First-principles data

Crystal; Space group; Method; Remark; Result
TiCrCuO4; No. 8; r²SCAN+U; -; "cell volume V 459.1 Å³; number of formula units Z 6; volume per atom 10.93 Å³"
AlIn5As4Sb2; No. 6; r²SCAN; -; "cell volume V (Z = 1) 356.7 Å³; volume per atom 29.72 Å³"
D022 tantalum trialuminide; -; EAM (force field); -; cell volume V (8 atoms) 134.7 Å³
half-Heusler PtMgSb; -; HSE; -; "cell volume V 247.5 Å³; number of formula units Z 4"
Li2InGa2Ge2As; P3m1; r²SCAN+rVV10; -; "cell volume V 160.2 Å³; number of atoms in the cell 8"
monoclinic aluminum orthoniobate; No. 12; PET-MAD-S 1.6+D3(BJ) (machine-learned potential); -; cell volume V (Z = 4) 280.3 Å³
IrNaSe2; No. 160; GGA-PBEsol; -; cell volume V (hexagonal axes, 12 atoms) 248.1 Å³
Rb4Br3I; No. 65; HSE; -; "cell volume V 715.4 Å³; number of atoms in the cell 16; volume per atom 44.72 Å³"
niobium monophosphide (NbP); No. 225; GGA-PBEsol; -; "cell volume V (Z = 4) 126.5 Å³; volume per atom 15.81 Å³"
Sc2Gd2Ba3O9; No. 146; GGA-PBE; -; "cell volume V (hexagonal axes) 784.3 Å³; number of atoms in the cell 48"
FePt3; I4/mmm; MACE-MPA-0 (machine-learned potential); -; cell volume V (Z = 2) 119.4 Å³
Cd3PbCl8; No. 166; r²SCAN+rVV10; -; "cell volume V (hexagonal axes) 943.2 Å³; number of atoms in the cell 36"
SnGeSeTe; P4mm; MACE-MPA-0 (machine-learned potential); -; "cell volume V 114.3 Å³; number of atoms in the cell 4"
Fe2BaSe3; No. 62; SevenNet-0 (machine-learned potential); not the ground state; cell volume V (24 atoms) 605.6 Å³
Ag8TiZrSc2; No. 139; GGA-PBEsol; -; "cell volume V 424.6 Å³; number of formula units Z 2"
Hf2MgO5; No. 63; GGA-PBEsol; -; cell volume V (Z = 4) 418.1 Å³